First-principles data

Calculations on Ge4Te3Se [P-1] with r2SCAN+D4 yield a bulk modulus of 23 GPa.
With r2SCAN+rVV10, we obtain for chalcopyrite magnesium silicon arsenide [I-42d] a bulk modulus of 67 GPa.
Calculations on intermetallic PdCu2Sn4 [R-3m] with r²SCAN yield a bulk modulus of 87 GPa.
Calculations on MnCoRhGa [F-43m] with r²SCAN yield a bulk modulus of 169 GPa.